First-principles data

Q: What does DFT (r2SCAN) give for GaTaW8Se3S15 [P-3m1]?
A: The magnetic moment is 0.00 μB per formula unit.

Task: estimate the r²SCAN+U result for Li2BaCoO4 [I-42m].
Answer: magnetic moment 5.00 μB per formula unit